Formula, Symmetry, Theory, Result
W2SeS3, P-6m2, r2SCAN+rVV10, shear elastic modulus 42.0 GPa; Young's modulus E 102 GPa; ν 0.21; theoretical density 8.03 g/cm³; bulk modulus 40.7 GPa; universal anisotropy index A^U 5.8
monoclinic sodium hexafluorochromate(III), "P2_1/c, #14", r2SCAN+U, shear elastic modulus 28 GPa; Young's modulus E 72 GPa
monoclinic TiSb2S5, "C2/m, #12", r2SCAN+D4, shear elastic modulus 14 GPa; Young's modulus E 34 GPa
tetragonal LaCu2Sb2, "P4/nmm, #129", r²SCAN, shear elastic modulus 26 GPa; Young's modulus E 71 GPa
orthorhombic TiCoRhIr, "Pmmm, #47", r²SCAN, shear elastic modulus 118 GPa; Young's modulus E 304 GPa; ν 0.29; theoretical density 12.4 g/cm³; bulk modulus 236 GPa; universal anisotropy index A^U 0.79
orthorhombic MgRuZn4, "Immm, #71", r²SCAN, shear elastic modulus 70.2 GPa; Young's modulus E 176 GPa; ν 0.25; theoretical density 7.54 g/cm³; bulk modulus 118 GPa; universal anisotropy index A^U 0.17
Zn3BeTe4, I-42m, r2SCAN+rVV10, shear elastic modulus 29 GPa; Young's modulus E 73 GPa
tetragonal Pd4CuGaP, "P4/mmm, #123", r²SCAN, shear elastic modulus 49.1 GPa; Young's modulus E 135 GPa; ν 0.37; theoretical density 9.74 g/cm³; bulk modulus 173 GPa; universal anisotropy index A^U 0.28